Computed values

With DFT-r2SCAN, we obtain for tetragonal Co5Si2B (I4/mcm, No. 140) a total spin moment of 5.17 μB/formula unit.